Simulation summary

| formula | space group | system | functional | remark | result | experiment |
|---|---|---|---|---|---|---|
| ZrSi₄GeN₈ | No. 82 | - | PBE | - | highest Γ-point phonon frequency of the simulation cell 914.9 cm^-1 | - |
| PtAl₅ | No. 140 | - | r2SCAN | - | E_f -0.5 eV/atom | - |
| Y₅Ga₃ | No. 12 | - | r²SCAN, for the best-conducting or the mean polarisation | above a zero of ε1 at 0.46 eV that is too damped to count | lowest plasmon resonance energy (max-conductivity or avg. polarization) 13.23 eV | - |
| Rb2RaMgBr6 | Fm-3m | - | DD-RSH-CAM with spin-orbit coupling | - | computed Eg 6.7 eV | - |
| WSSe | No. 164 | sheet, 4-layer | PBE+D3(BJ) | - | cleaving energy 0.6 J/m² | - |
| K₂MgZnF₆ | No. 225 | - | PBEsol | - | static dielectric constant 8 | - |
| BaPtBi3 | I4mm | - | PBEsol | - | ρ_calc 10.33 g/cm^3; electronic DOS g(EF) 0.40 per eV per atom | - |
| VO(OH)2 | C2/c | - | r²SCAN+D4 | - | net magnetic moment μ 0.0 μB/atom | - |
| NaLaZr₂O₆ | No. 44 | - | the RPA on the volume (on PBEsol's orbitals) | - | V0 (RPA) 13.50 Å³/atom | - |
| Y₂NiReO₆ | No. 14 | - | r2SCAN | - | E_f -2.6 eV/atom | - |
| TaW3 | Cmmm | - | PBEsol | - | E_f -0.1 eV/atom | - |
| TlUVO₆ | No. 14 | - | r2SCAN | - | ρ_calc 6.39 g/cm^3; signed distance to the hull of all other phases (positive above) -10 meV per atom; E_coh per atom 5.87 eV/atom | - |
| MgMnF4 | I41md | - | r²SCAN+U | - | volume 12 Å³/atom | - |
| TaVAl6 | Cmmm | - | r2SCAN | - | ρ_calc 5.41 g/cm^3; E_coh per atom 4.62 eV/atom; electronic DOS g(EF) 0.163 per eV per atom | - |
| Sc₂ZrN₃ | No. 129 | - | r2SCAN | - | room-temperature resistivity 20 μΩ-cm | - |
| Ba₃FeNbO₇ | No. 107 | - | r2SCAN | - | net magnetic moment μ 0.0 μB/atom | - |
| Sr3Cr10O16 | P21/m | - | r²SCAN+U | - | ρ_calc 4.93 g/cm^3; signed distance to the hull of all other phases (positive above) 110 meV per atom | - |
| Sn₂GeZnO₄ | No. 6 | sheet, 1 layer thick | r²SCAN+rVV10 | - | cleaving energy 0.4 J/m² | - |
| B19 MoIr | Pmma | - | PBEsol | - | Debye temperature from elastic wave velocities 465.4 K | - |
| Ba4SeS3 | Pm-3m | - | PBEsol | - | ρ_calc 4.589 g/cm^3; average nearest-neighbour interatomic distance 3.200 Å; lattice constant a 6.400 Å; mean S–neighbor distance (6 nearest neighbors) 3.200 Å; mean Se–neighbor distance (6 nearest neighbors) 3.200 Å | - |
| CaRhGeH | No. 129 | - | r2SCAN | - | ρ_calc 5.57 g/cm^3; E_coh per atom 4.20 eV/atom; electronic DOS g(EF) 0.188 per eV per atom | - |
| K₃BeZn₂Sb₃ | No. 189 | - | r2SCAN | - | volume 30 Å³/atom | - |
| BePdS2 | P42/mmc | - | a calculation of effective masses (r²SCAN on HSE06's structure, without spin-orbit coupling) | - | electron effective mass in the lightest direction 0.19 m_e; largest principal value of the conduction-band effective mass tensor 0.36 m_e; electron density-of-states effective mass 0.71 m_e; energy separation to the next conduction band at the CBM 2.04 eV; minimum interband spacing to the next-higher band over near-edge electron states 1.86 eV; splitting between the spin-up and spin-down conduction band minima 0.00 eV | - |
| paraelectric antimony sulfoiodide | - | - | rev-vdW-DF2 | - | E_f -0.4 eV/atom | SbSI (phase not stated): formation enthalpy = -25.4 kcal/mol (vapour pressure measurement) |